Simulation summary

1. CoSr4N3 (space group P21/c, #14): r2SCAN meta-GGA net magnetic moment μ 0.00 μ_B/atom
2. Cr2PdTe6 (space group P-31m), sheet, 1 layer: HSE06 hybrid DFT net magnetic moment μ 0.60 μ_B/atom
3. VZr2Se6 (space group R-3, #148): rev-vdW-DF2 net magnetic moment μ 0.13 μ_B/atom
4. GaNiAuTi (space group F-43m, #216), on the lattice of TiPdNiGa: r2SCAN meta-GGA net magnetic moment μ 0.00 μ_B/atom
5. Ti4GeSi7 (space group P-1): r2SCAN meta-GGA net magnetic moment μ 0.00 μ_B/atom
6. MnEuSrO4 (space group I4mm, #107): r2SCAN+U net magnetic moment μ 0.43 μ_B/atom
7. GaGeO3 (space group P-31m, #162): r2SCAN meta-GGA net magnetic moment μ 0.00 μ_B/atom
8. IrAgF7 (space group Pnma, #62): r2SCAN meta-GGA net magnetic moment μ 0.00 μ_B/atom
9. Cs2KAs (space group F-43m): r2SCAN meta-GGA net magnetic moment μ 0.00 μ_B/atom
10. PbBaS3 (space group Pnma, #62): r2SCAN meta-GGA net magnetic moment μ 0.00 μ_B/atom
11. Fe2Co2Al3Si (space group P4/mmm): r2SCAN meta-GGA net magnetic moment μ 0.21 μ_B/atom
12. InPd2Sc2 (space group P42/mnm, #136): r2SCAN meta-GGA net magnetic moment μ 0.00 μ_B/atom
13. Cd3MgS4 (space group P-43m, #215): r2SCAN+rVV10 net magnetic moment μ 0.00 μ_B/atom
14. PtFe3Sc2 (space group P63/mmc, #194): r2SCAN meta-GGA net magnetic moment μ 1.08 μ_B/atom
15. Y7V8O24 (space group P1): r2SCAN meta-GGA (remark: the magnetic order is undecided) net magnetic moment μ 0.03 μ_B/atom
16. VBrCl (space group P3m1, #156): r2SCAN+U+rVV10 net magnetic moment μ 0.00 μ_B/atom
17. LaPdIrO6 (space group P-31c): r2SCAN meta-GGA net magnetic moment μ 0.00 μ_B/atom
18. Ca3Zn2O5 (space group Pbam): r2SCAN meta-GGA net magnetic moment μ 0.00 μ_B/atom
19. Yb6Cu16Al7 (space group Fm-3m): r2SCAN meta-GGA net magnetic moment μ 0.01 μ_B/atom
20. PuSc2Na3Te6 (space group C2/m, #12): r2SCAN+rVV10 net magnetic moment μ 0.00 μ_B/atom
21. GaMnV6 (space group Pm-3, #200): r2SCAN meta-GGA net magnetic moment μ 0.02 μ_B/atom
22. Cu5ThSb3 (space group P4/nmm, #129): r2SCAN+rVV10 net magnetic moment μ 0.00 μ_B/atom
23. HfNbFe4 (space group F-43m): r2SCAN meta-GGA net magnetic moment μ 1.26 μ_B/atom
24. V2NbZrGe2 (space group P4mm, #99): r2SCAN meta-GGA net magnetic moment μ 0.00 μ_B/atom